{"formula": "S2 Sc3 Se1", "sg": "Immm, no. 71", "xc": "AM05", "conventional cell volume [Å³]": 215.7, "number of formula units Z": 2, "volume per atom [Å³]": 17.98}
{"formula": "La4NiO8", "sg": "Cmmm", "xc": "PET-OMAD-S (machine-learned potential)", "conventional cell volume [Å³]": 356.4, "number of atoms in the cell": 26}
{"formula": "Rh2Pt4In7Sn", "sg": "Pm", "xc": "r2SCAN meta-GGA", "conventional cell volume [Å³]": 291.7, "number of atoms in the cell": 14, "volume per atom [Å³]": 20.84}
{"formula": "AgAuS", "sg": "P21/m", "xc": "r2SCAN+D3(BJ)", "conventional cell volume (6 atoms) [Å³]": 131.5}
{"formula": "F6 Ga1 In1", "sg": "R3̄, no. 148", "xc": "DFT (PBEsol)", "conventional cell volume (hexagonal axes) [Å³]": 319.4, "number of atoms in the cell": 24, "volume per atom [Å³]": 13.31}
{"formula": "MgMnO2", "sg": "R-3m", "xc": "DFT (PBE)", "conventional cell volume (hexagonal axes) [Å³]": 123.7, "number of formula units Z": 3, "volume per atom [Å³]": 10.31}
{"formula": "CoPd2", "sg": "P-3m1", "xc": "r2SCAN meta-GGA", "conventional cell volume (Z = 1) [Å³]": 41.55}
{"formula": "As1 Br3 Cl2 Mg4", "sg": "P6̄2m, no. 189", "xc": "DFT (PBEsol)", "conventional cell volume [Å³]": 263.2, "number of atoms in the cell": 10}